BaSrSiSe$_4$ (space group P2$_1$/m); r2SCAN+rVV10; conventional cell volume 404.3 Å³; number of atoms in the cell 14
half-Heusler HfCoBi; r2SCAN+rVV10; conventional cell volume 230.0 Å³; number of formula units Z 4